Simulation summary

formula	space group	system	functional	remark	result
SrCa2Se3	Immm	-	GW (G0W0 from PBE)	-	calculated band gap 3.53 eV
AgCoTa$_2$	Pmm2, #25	-	r²SCAN	-	magnetic moment 0.43 μB/atom
Co$_3$RhSi$_2$	R$\bar{3}$m, #166	-	r²SCAN	the magnetic order is undecided	largest atomic moment 1.76 μB; magnetisation 0.62 T; size of the spin polarisation at Fermi level 36 %; lead of parallel spins over the best other order 0.0 meV per magnetic atom
Co$_3$IrP$_4$Ti$_4$	P$\bar{4}$3m, #215	-	HSE	-	formation energy -1.01 eV/atom
Os$_4$P$_{12}$Y	Im$\bar{3}$, #204	-	r²SCAN	-	nearest neighbours (P–P) 2.30 Å; nearest neighbours (Os–P) 2.36 Å; nearest neighbours (Y–P) 3.10 Å
Ta2Ru3VN6	P-6m2	-	DFT-LDA	-	calculated band gap 0.00 eV
CuHgInTe$_3$	Cm, #8	-	r2SCAN+rVV10	-	density 6.70 g/cm³; energy above competing phases 4 meV/atom; cohesive energy 2.76 eV/atom
NbTe$_3$	P2$_1$/m, #11	-	r2SCAN+rVV10	-	wavelength (dip in reflectance) 700 nm; reflectance (dip in reflectance) 39 %
Al$_2$HgTe$_4$	I$\bar{4}$, #82	carriers: both	HSE06 with spin-orbit coupling where it matters, averaged at 300 K	-	mean hole mass in HSE06 0.50 mₑ
Ba3MgUS6	R-3c	-	r2SCAN+rVV10	without LO-TO splitting	highest zone-center phonon 322 cm-1
Al$_2$Au$_4$Y$_3$	Amm2, #38	-	r²SCAN	-	states at the Fermi level 0.68 per eV per atom
N$_3$OTi$_4$	Pm$\bar{3}$m, #221	-	r²SCAN	-	volume 9.5 Å³/atom
SrScP	P4/nmm	-	MS1	-	density of states within about 0.2 eV of the Fermi level 0.708 states/eV per atom
C5H10N2O7P2	P-1	-	r2SCAN+D4	-	calculated band gap 5.00 eV
Co$_9$Hf$_2$Sc	R$\bar{3}$m, #166	-	r²SCAN	-	magnetic moment 0.97 μB/atom
BaCaTe$_2$	I4$_1$/amd, #141	-	r2SCAN+rVV10	-	quadrupole coupling size (Ca) 1.99 MHz; highest NQR line (Ca) 0.426 MHz; field gradient Vzz (Te) 8.79 ×10²¹ V/m²; field gradient's asymmetry (Te) 0.88
AgGaSTe	Cc, #9	-	r2SCAN and r2SCAN+rVV10	signs depend on the cell's orientation	Pockels coefficient (r42) -4.72 pm/V; Pockels coefficient (r51) 4.55 pm/V; Pockels coefficient (r23) -4.43 pm/V; Pockels coefficient (r13) 4.11 pm/V; Pockels coefficient (r53) 2.56 pm/V; Pockels coefficient (r31) 1.85 pm/V
tetragonal Ba$_2$CaWO$_6$(101)/trigonal TiS$_2$(0001) interface	-	-	r2SCAN+rVV10 with HSE06 band edges	-	valence offset (film less substrate) -0.44 eV; conduction offset (film less substrate) 3.19 eV
N$_2$O$_6$Pd	P2$_1$/c, #14	O-site vacancy, on the 4e position, fractional coordinates 0.33, 0.19, 0.96	DD-RSH-CAM	-	transition level above valence band (0/-1) 4.76 eV; transition level below conduction band (0/-1) 1.24 eV
Cu$_2$In$_3$Mg$_3$Rh	P$\bar{6}$2m, #189	-	r²SCAN	-	shear modulus 31.5 GPa; Young's modulus 83.1 GPa; Poisson ratio 0.32; density 6.67 g/cm³; hydrostatic bulk modulus 74.6 GPa; universal anisotropy index 0.33
I$_4$K$_2$Yb	I4/mmm, #139	-	r2SCAN+rVV10	-	calculated least direct gap 0.97 eV; calculated band gap with spin-orbit coupling 0.43 eV
YSBr	Pmmn	-	rVV10	-	lowest optical phonon at the zone centre (negative if imaginary) 47.30 cm⁻¹
AgAu$_2$TaTe$_4$	P4/n, #85	-	r2SCAN+rVV10	-	calculated band gap 0.62 eV
Bi$_5$Ca	Cmmm, #65	-	r2SCAN+rVV10	-	unscreened plasma energy of free electrons 5.20 eV; least unscreened plasma energy over polarisations 4.49 eV; lowest plasmon 13.88 eV; plasmonic quality −ε1/ε2 at 633 nm 0.64; sunlight absorbed by an opaque piece 25 %; daylight through a 10 nm film 15 %
La$_3$O$_6$Zn	Cmc2$_1$, #36	-	r²SCAN	-	density 6.02 g/cm³
GaIrPdZr	I$\bar{4}$m2, #119	-	r²SCAN	-	resistivity times mean free path along worst axis 74.2 ×10⁻¹⁶ Ω m²
AgCaSb$_2$	P4/nmm, #129	-	r2SCAN+rVV10	-	interband ε2 (3 eV) 7.4; interband ε2 (5 eV) 6.7
IrO$_2$(110)/CuAu(101) interface	-	-	r2SCAN+rVV10	-	work of separation 1.92 J/m²; work of adhesion (at most twice the metal's surface energy) 1.92 J/m²; contact angle 69 degrees; spacing 1.57 Å
CdCsSe$_3$Y	Cmcm, #63	Cd-site Li	r2SCAN+rVV10 with HSE06 band edges	further charges may be stable	zero phonon line (electron capture at charge 0) 2.61 eV; relaxation energy (electron capture at charge 0) 0.87 eV; mean phonon energy (electron capture at charge 0) 17 meV; lower bound on the Huang Rhys factor (electron capture at charge 0) 49.8; classical barrier to nonradiative capture (electron capture at charge 0) 0.88 eV; emission peak if radiative (electron capture at charge 0) 1.75 eV
Cl$_{18}$Nb$_6$Sc	R$\bar{3}$, #148	-	r2SCAN+rVV10	-	quadrupole coupling size (Nb) 50.3 MHz; highest NQR line (Nb) 8.38 MHz
hexagonal AuSn(0001)/SiO$_2$(110) (I$\bar{4}$2d)	-	-	r2SCAN+rVV10	-	shortest distance across 2.08 Å
K$_2$SSe$_2$V	P$\bar{1}$, #2	-	r2SCAN+rVV10	-	distance to the next valence band 0.84 eV